Computed values

- tetragonal CuO [#131]: AM05+U unit-cell volume 41.51 Å³, number of atoms in the cell 4
- orthorhombic ScPb2BiO6 [#38]: vdW-DF volume of the conventional unit cell (20 atoms) 324.9 Å³, volume per atom 16.25 Å³